DFT results

With DFT (r2SCAN), we obtain for HfMn (Pm-3m) (remark: doubtful: the cell isn't fully relaxed) a unit-cell volume of 31.75 Å³, a number of atoms in the cell of 2 and a volume per atom of 15.88 Å³.